DFT results

r²SCAN gives SnAs2O7 in P2_1/c, no. 14 a modulus of rigidity of 35.4 GPa, a Young's modulus (Y) of 80.6 GPa, a Poisson's ratio σ of 0.14, a ρ_calc of 4.51 g/cm³, a bulk modulus (K) of 36.9 GPa and a universal anisotropy factor A_U of 0.51. r²SCAN gives ScRuAl in I4mm, no. 107 a modulus of rigidity of 79.3 GPa, a Young's modulus (Y) of 199 GPa, a Poisson's ratio σ of 0.26, a ρ_calc of 5.85 g/cm³, a bulk modulus (K) of 134 GPa and a universal anisotropy factor A_U of 0.33. r²SCAN gives SrCr6Ge6 in Amm2, no. 38 a modulus of rigidity of 69.6 GPa, a Young's modulus (Y) of 162 GPa, a Poisson's ratio σ of 0.16, a ρ_calc of 6.42 g/cm³, a bulk modulus (K) of 78.2 GPa and a universal anisotropy factor A_U of 0.24. r²SCAN predicts that MgV2Pd9 in P4/mmm, no. 123 has a modulus of rigidity of 66.3 GPa, a Young's modulus (Y) of 176 GPa, a Poisson's ratio σ of 0.33, a ρ_calc of 10.2 g/cm³, a bulk modulus (K) of 168 GPa and a universal anisotropy factor A_U of 1.3. r²SCAN predicts that Ruddlesden–Popper Sr3Ru2O7 in Ccce, no. 68 has a modulus of rigidity of 59 GPa. r²SCAN gives ScZr3 in P6_3/mmc, no. 194 a modulus of rigidity of 46.6 GPa, a Young's modulus (Y) of 118 GPa, a Poisson's ratio σ of 0.27, a ρ_calc of 5.61 g/cm³, a bulk modulus (K) of 85.2 GPa and a universal anisotropy factor A_U of 0.11. r2SCAN+rVV10 gives NbS2F2 in P-1, no. 2 a modulus of rigidity of 23.8 GPa, a Young's modulus (Y) of 60.2 GPa, a Poisson's ratio σ of 0.26, a ρ_calc of 3.91 g/cm³, a bulk modulus (K) of 28.9 GPa and a universal anisotropy factor A_U of 7.5. r²SCAN predicts that In2CTe in I-42d, no. 122 has a modulus of rigidity of 35 GPa and a Young's modulus (Y) of 89 GPa. r2SCAN+U gives Ni5O7 in C2/m, no. 12 a modulus of rigidity of 81 GPa and a Young's modulus (Y) of 205 GPa. r²SCAN predicts that Fe3Rh2Ir3 in P4/mmm, no. 123 has a modulus of rigidity of 124 GPa and a Young's modulus (Y) of 321 GPa. r²SCAN predicts that TiZnGa2 in P4/mmm has a modulus of rigidity of 77 GPa and a Young's modulus (Y) of 190 GPa. r2SCAN+rVV10 gives Ba5As4 in Cmce a modulus of rigidity of 18.7 GPa, a Young's modulus (Y) of 48.0 GPa, a Poisson's ratio σ of 0.28, a ρ_calc of 5.28 g/cm³, a bulk modulus (K) of 36.5 GPa and a universal anisotropy factor A_U of 0.64. r²SCAN gives Ba3Co4Si16 in I4/mmm, no. 139 a modulus of rigidity of 20.4 GPa, a Young's modulus (Y) of 57.4 GPa, a Poisson's ratio σ of 0.41, a ρ_calc of 4.61 g/cm³, a bulk modulus (K) of 101 GPa and a universal anisotropy factor A_U of 5.8. r²SCAN gives Ba4ZrO6 in R-3c, no. 167 a modulus of rigidity of 38.9 GPa, a Young's modulus (Y) of 101 GPa, a Poisson's ratio σ of 0.30, a ρ_calc of 6.05 g/cm³, a bulk modulus (K) of 82.6 GPa and a universal anisotropy factor A_U of 0.37. r²SCAN predicts that La2Ir4PdAs3 in P-4m2 has a modulus of rigidity of 57.6 GPa, a Young's modulus (Y) of 155 GPa, a Poisson's ratio σ of 0.35, a ρ_calc of 12.2 g/cm³, a bulk modulus (K) of 168 GPa and a universal anisotropy factor A_U of 0.08. r²SCAN gives Er2Ni2Al in Immm, no. 71 a modulus of rigidity of 41 GPa and a Young's modulus (Y) of 109 GPa.